[r2SCAN+U+rVV10] Rb3K3MnBr8 (space group R-3m): me* in the ab plane = 0.44 m_0, me* along c = 0.43 m_0
[r2SCAN meta-GGA] CaGdAlO4 (space group I4mm): me* in the ab plane = 0.81 m_0, me* along c = 1.2 m_0
[r2SCAN+rVV10] C7H11NO7 (space group P21): electron effective mass along the b axis = 16 m_0
[r2SCAN meta-GGA] Zr4O5N2 (space group P1): electron effective mass at 3° from [1−10] = 0.78 m_0, electron mass 7° off the ab-plane normal = 0.96 m_0, electron effective mass at 6° from [110] = 1.3 m_0
[r2SCAN+U] V2Si2O7 (space group P-1): mn* at 38° to the bc-plane normal = 11 m_0
[r2SCAN+rVV10] C12H22N4 (space group P-1): conduction-band effective mass at 8° from the a axis = 1.4 m_0, electron effective mass at 10° from the normal to the ac plane = 3.7 m_0, electron mass 2° off the ab-plane normal = 38 m_0
[r2SCAN+rVV10] KHg2SnBr8 (space group P-1): electron effective mass at 21° from [101] = 4.1 m_0, electron effective mass at 23° from [1−1−1] = 16 m_0, electron effective mass at 13° from [110] = 38 m_0
[r2SCAN meta-GGA] Nb2Ru3Si2 (space group R3m): me* in the ab plane = 0.33 m_0, me* along c = 0.25 m_0